Computed values

crystal; space group; case; theory; remark; result
Co8 La3 Mn1; R3m; -; r²SCAN; -; "states at the Fermi level per eV per atom of its element (La 5d) 0.40; states at the Fermi level per eV per atom of its element (La 4f) 0.087; states at the Fermi level per eV per atom of its element (Mn 3d) 0.21; states at the Fermi level per eV per atom of its element (Co 3d) 0.78"
Ca2 Ge3 Zn2; Cmcm; -; r²SCAN; -; resistivity times mean free path along worst axis 63.2 ×10⁻¹⁶ Ω m²
F2 Mo1 O2; Cmcm; evaluated at temperature T = 300 K; r²SCAN+rVV10; -; "lattice thermal conductivity within one 100 nm grain (a) 5.4 W/(m K); lattice thermal conductivity within one 100 nm grain (b) 5.4 W/(m K); lattice thermal conductivity within one 100 nm grain (c) 1.4 W/(m K)"
SrPd2Si2; P4/nmm; -; r²SCAN; -; "plasma frequency 5.16 eV; rms Fermi velocity 6.81 ×10⁵ m/s; resistivity times mean free path 12.8 ×10⁻¹⁶ Ω m²; lowest plasma frequency 3.42 eV; highest plasma frequency 5.84 eV; resistivity times mean free path along best axis 9.74 ×10⁻¹⁶ Ω m²"
Br8 Fe2 In1; Cm; -; HSE06; -; "sizes of the largest moments within atomic spheres (Fe) 3.89 μB; sizes of the largest moments within atomic spheres (Br) 0.20 μB"
Ge1 Li1 S7 Y3; P6₃; -; r²SCAN; -; "electron density of states mass 1.5 m_e; effective density of conduction states at 300 K 4.4e+19 per cm³; distance to the next conduction band 0.35 eV; hole mass 1.9 m_e; hole density of states mass 2.7 m_e; effective density of valence states at 300 K 1.1e+20 per cm³"
As1 Te1; P-1; evaluated at temperature T = 300 K; r²SCAN+rVV10; -; "lattice thermal conductivity 0.87 W/(m K); isotopically pure lattice thermal conductivity 0.88 W/(m K); lattice thermal conductivity in 100 nm grains 0.71 W/(m K); lattice thermal diffusivity 0.68 mm²/s; isochoric heat capacity 1.28 MJ/(m³ K); heat capacity weighted anharmonic linewidth percent of frequency 3.4"
Ag1 F6 Ru1; R-3; -; r²SCAN; -; "bulk over shear modulus 2.27; longitudinal sound speed 2.39 km/s; transverse sound speed 1.26 km/s; mean sound speed 1.41 km/s; Debye temperature 172 K; minimum lattice thermal conductivity 0.46 W/(m K)"
Cu1 S2 Sc1; P3m1; hydrogen interstitial defect; r²SCAN with HSE06 band edges; -; "transition level above valence band (+1/-1) 1.14 eV; transition level below conduction band (+1/-1) 0.76 eV"
K2 Pb1 Sb2 Sn1; P3m1; -; r²SCAN+rVV10; -; "calculated least direct gap 0.67 eV; calculated band gap with spin-orbit coupling 0.00 eV"
Au1 Ga3 Sr2 Zn4; P-4m2; -; r²SCAN; -; "shear modulus 25.6 GPa; Young's modulus 67.5 GPa; Poisson ratio 0.32; density 6.85 g/cm³; hydrostatic bulk modulus 61.1 GPa; universal anisotropy index 0.61"
O12 Si4 Tl2 U1; C2/c; -; r²SCAN; -; "electrons per atom (filled shells, U 5f) 2.5; band centre from the valence band top (filled shells, U 5f) -1.64 eV; electrons per atom (filled shells, Si 3p) 0.9; band centre from the valence band top (filled shells, Si 3p) -5.05 eV; electrons per atom (filled shells, O 2p) 5.0; band centre from the valence band top (filled shells, O 2p) -2.85 eV"
B7 Mg1; Imma; carbon on the boron site, Wyck. 8h, x/a = 0, y/b = 0.14, z/c = 0.38, allowed chemical potentials that minimize the defect's E_f; r²SCAN with HSE06 band edges; -; formation energy with Fermi level in mid gap 0.35 eV
chalcopyrite BeCN₂; I-42d; carriers: holes; PBEsol, with HSE06's band energies; -; "acoustic phonons' share of the holes' resistance, to the nearest 5% 30 %; holes' density-of-states mass on HSE06's bands 0.63 mₑ"
SrBi2O6; P-31m; -; r²SCAN; -; "field gradient Vzz (Sr) -1.76 ×10²¹ V/m²; field gradient's asymmetry (Sr) 0.00; quadrupole coupling size (Sr) 13.0 MHz; highest NQR line (Sr) 2.17 MHz; field gradient Vzz (Bi) 11.6 ×10²¹ V/m²; field gradient's asymmetry (Bi) 0.00"
Co1 F48 Ge3 S8; C2/m; -; r²SCAN+rVV10; -; formation energy -2.02 eV/atom
In-Hf-O glass (cation ratio In:Hf = 92:8); -; -; r²SCAN+rVV10; a learned potential made the glass; "Cahill-Pohl minimum thermal conductivity at 300 K 0.88 W/(m K); Cahill-Pohl minimum thermal conductivity at high temperature 0.98 W/(m K); longitudinal speed of sound 4.97 km/s; transverse speed of sound 2.44 km/s"
Mo6 Nb5 Ti1; Immm; -; r²SCAN; -; "interband ε2 (3 eV) 21; interband ε2 (5 eV) 20"
Ga9 Mg1 Y2; P4/mmm; -; r²SCAN; -; "elastic constant (C11) 110 GPa; elastic constant (C12) 49.1 GPa; elastic constant (C13) 48.5 GPa; elastic constant (C33) 99.8 GPa; elastic constant (C44) 32.6 GPa; elastic constant (C66) 28.3 GPa"
As1 Co1 Ir1 O6; P-31c; evaluated at temperature T = 300 K; r²SCAN+U; -; "frequency below which heat is carried in 100 nm grains (50%) 90 cm-1; frequency below which heat is carried in 100 nm grains (90%) 253 cm-1"
Hf₂Si₂N₂O₅ glass; -; fluorine on the oxygen site; HSE06; "this method failed its lab check in oxides; a learned potential made the glass; the carrier often lies away from the defect"; standard deviation over sites of the transition level above valence band (+1/0) 0.27 eV
As1 Cu2; P6₃/mmc; -; r²SCAN+rVV10; -; formation energy 0.00 eV/atom
Al3 Cu2 Mn1 Ti3; P-62m; -; r²SCAN; -; "width of hyperbolic range 0.00 eV; mean interband ε2 from 800 to 2500 nm 31"
CoNi5; P4/mmm; -; r²SCAN; -; "density 9.26 g/cm³; energy above competing phases 7 meV/atom; cohesive energy 4.67 eV/atom; states at Fermi level 1.05 per eV per atom"
La11 O24 Y5(011) slab; C2; top layer 3 O, then 3 O and 6 O, from the bulk band edges; r²SCAN; -; surface ionization energy 5.31 eV
Ag6 Sn1 Zn1; Amm2; -; r²SCAN; -; "states at the Fermi level per eV per atom of its element (Ag 4d) 0.042; states at the Fermi level per eV per atom of its element (Zn 3d) 0.005; states at the Fermi level per eV per atom of its element (Sn 5s) 0.088; states at the Fermi level per eV per atom of its element (Sn 5p) 0.54"
Au3Al2; Pnma; (100) surface, 6.0 Å film; PET-OMat-S (machine-learned potential); -; surface energy 0.86 J/m2
Cl3 F1 P1 Rb1; P1; -; HSE06; -; elastic Debye temperature 92.30 K
As2 Ba5; C2/c; -; r²SCAN+rVV10; -; "resistivity times mean free path along worst axis 152 ×10⁻¹⁶ Ω m²; spin polarisation of current 98 %"
Hf2CrZn; P4/mmm; -; r²SCAN; -; "interband ε2 (3 eV) 17; interband ε2 (5 eV) 9.6"
BaCoSb2; Cmcm; -; r²SCAN + SOC; -; "magnetic anisotropy constant 0.50 MJ/m³; magnetic anisotropy energy 0.32 meV per magnetic atom"
Fe1 Pt1 Ti2(110) slab; P4/mmm; 10.1 Å thick film; rev-vdW-DF2; doubtful: it includes the strain energy of another functional's geometry; surface energy 2.32 J/m2